First-principles data

| compound | space group | system | functional | result |
|---|---|---|---|---|
| Bi2Te3 | R-3m | nanosheet, 1 layer thick | SevenNet-0+D3(BJ) (machine-learned potential) | energy of cleavage 0.4 J/m^2 |
| Cs2InNbSe4 | I-42m | - | r2SCAN+rVV10 | mass density 4.66 g/cc; ΔE vs. competing phases 110 meV atom⁻¹; E_coh per atom 3.82 eV atom⁻¹ |
| Y2NiSb2 | P-4m2 | - | r2SCAN+rVV10 | net magnetic moment μ 0.0 μB/atom |
| KCaRu4As4 | P4/mmm | - | r²SCAN | B0 65 GPa |
| WMoCGe | P3m1 | - | GGA-PBEsol | c13 188.6 GPa; c33 520.8 GPa; c44 214.1 GPa; intraband plasma frequency ωp (isotropic average) 4.104 eV; bare in-plane plasma frequency ωp,ab 3.538 eV; c-axis Drude plasma frequency 5.049 eV |
| Y5Co2Te2 | Cmcm | - | r²SCAN | mass density 5.98 g/cc; ΔE vs. competing phases -8 meV atom⁻¹; E_coh per atom 4.62 eV atom⁻¹; DOS at EF 0.66 per eV per atom |
| PbInTe2 | R-3m | - | GGA-PBEsol | logarithmic average phonon frequency ω_log 7.5 meV; λL (clean limit) 59 nm; clean-limit coherence length 164 nm; relative width of the superconducting gap distribution on the Fermi surface 7 %; product λ⟨ω²⟩ of EPC constant and mean square phonon frequency 60 meV² |
| AgCuSn | R3m | - | PET-MAD-S 1.6 (machine-learned potential) | B0 83 GPa |
| A15 Nb3Os | Pm-3n | - | GGA-PBE | D(E) averaged from about 0.2 eV below to about 0.2 eV above EF 0.658 states/eV per atom |
| Tl3Fe4F13 | I4/mmm | - | HSE | calculated E_gap 0.0 eV |
| BaCaAs2O7 | P21/c | - | r2SCAN+rVV10 | E_f -2.3 eV atom⁻¹ |
| MgPt4Al4 | R-3m | wavelength: 633, thickness: 10 | PBE, for the best-conducting or the mean polarisation | lowest plasmon energy (best-conducting or mean polarization) 18.74 eV |